Formula & Symmetry & Theory & Conventional cell volume (10 atoms) [Å³] \\
\hline
NaSr₂InI₂Br₄ & No. 1 & BEEF-vdW & 415.8 \\